Simulation summary

half-Heusler TiPtGe in F-43m, Ru substituting for Ge, 1 in 8 by MACE-MPA-0+D3(BJ) (machine-learned potential) → ΔE_sub 3.18 eV
Ba₂O₆RuTa in P4/mmm, N at the O position (next to 2 Ta), 1 in every 24 substituted by SevenNet-l3i5 (machine-learned potential) → ΔE_sub 3.39 eV
ScS in P63/mmc, W substituting for Sc, 1 in 18 by optB88-vdW (remark: doubtful: it includes the strain energy of another functional's geometry) → ΔE_sub 4.25 eV
Al₂Cu₅Ni in Fddd, Zn at the Al position, 1 in every 8 substituted by DFT-r2SCAN → ΔE_sub 0.68 eV
Al₂Co₃Hf in P3̄m1, Ir at the Co position (next to 4 Al and 4 Hf), 1 in every 18 substituted by DFT-HSE06 (remark: doubtful: it includes the strain energy of another functional's geometry) → ΔE_sub -1.66 eV